Compound & Space group & Method & Volume-specific absorption cross-section σ$_{abs}$/V of a small sphere in H₂O (400–700 nm) [μm²/μm³] & Volume-specific absorption cross-section σ$_{abs}$/V of a small sphere in H₂O (700–1350 nm) [μm²/μm³] \\
\hline
AgAu$_4$Ge & Amm2 & r²SCAN & 19 & 2.7 \\
CeRuSn & C2/m & r²SCAN & 13 & 4.7 \\